{"formula": "ZrNi4Cu", "sg": "F-43m", "xc": "r2SCAN+rVV10", "volume of the conventional unit cell [Å³]": 293.7, "number of formula units Z": 4, "volume per atom [Å³]": 12.24}
{"formula": "Zn3S2Se", "sg": "R3", "xc": "PET-MAD-S 1.6 (machine-learned potential)", "cell volume V (hexagonal axes, 36 atoms) [Å³]": 742.6}
{"formula": "MnS2O6F2", "sg": "P-3", "xc": "r2SCAN+D3(BJ)", "cell volume V [Å³]": 152.3, "number of formula units Z": 1}
{"formula": "LaAlSeS", "sg": "Pm", "xc": "WC", "unit cell volume (4 atoms) [Å³]": 91.84}
{"formula": "SnGe3O8", "sg": "Cmmm", "xc": "PET-MAD-S 1.6 (machine-learned potential)", "unit cell volume [Å³]": 239.8, "number of atoms in the cell": 24}
{"formula": "Ag6ZnO8", "sg": "Fm-3m", "xc": "GAM", "unit cell volume [Å³]": 1016, "number of formula units Z": 4, "volume per atom [Å³]": 16.93}
{"formula": "rhombohedral LiNbO3", "sg": "R3c", "xc": "PET-MAD-S 1.6 (machine-learned potential)", "volume of the conventional unit cell (hexagonal axes, 30 atoms) [Å³]": 316.0}
{"formula": "RhTeS2", "sg": "R-3m", "xc": "r2SCAN+SOC", "unit-cell volume (hexagonal axes) [Å³]": 255.0, "number of formula units Z": 3}
{"formula": "wurtzite CdSe", "sg": "P63mc", "xc": "SCAN", "conventional cell volume [Å³]": 114.9, "number of atoms in the cell": 4}
{"formula": "VMoCrNi9", "sg": "R3m", "xc": "GGA-PBE", "cell volume V (hexagonal axes, 36 atoms) [Å³]": 411.5, "volume per atom [Å³]": 11.43}
{"formula": "Sc12Fe6Sn", "sg": "Im-3", "xc": "r²SCAN", "conventional cell volume [Å³]": 752.8, "number of formula units Z": 2}
{"formula": "trigonal YOF", "xc": "r2SCAN+rVV10", "cell volume V (hexagonal axes, Z = 6) [Å³]": 233.8, "volume per atom [Å³]": 12.99}